According to PET-OMAD-S (machine-learned potential), Ga3 N2 P1 (P3m1, No. 156) has a unit cell volume of 167.0 Å³ and a number of formula units Z of 2.
According to r2SCAN, O3 Sn1 Sr1 (Cmcm, No. 63) has a unit cell volume (20 atoms) of 264.7 Å³.
According to PBEsol, Mo1 Si4 W1 (C2/m, No. 12) has a unit cell volume of 160.4 Å³ and a number of formula units Z of 2.
At the r2SCAN0 level, F6 Ga1 Rh1 (R-3, No. 148) shows a unit cell volume (hexagonal axes) of 276.2 Å³ and a number of atoms in the cell of 24.
At the PBEsol+D3 level, La2 Mg1 O6 Si1 (R-3, No. 148) shows a unit cell volume (hexagonal axes) of 326.1 Å³ and a number of atoms in the cell of 30.
According to r2SCAN, N5 Nb3 (Cmcm, No. 63) has a unit cell volume of 410.9 Å³, a number of formula units Z of 4 and a volume per atom of 12.84 Å³.
At the PET-MAD-S 1.6 (machine-learned potential) level, Al1 In3 P3 Sb1 (Pmm2, No. 25) shows a unit cell volume of 211.7 Å³, a number of formula units Z of 1 and a volume per atom of 26.46 Å³.
According to PBE, Ge1 Se3 Sn2 (P-3m1, No. 164) has a unit cell volume of 155.5 Å³ and a number of atoms in the cell of 6.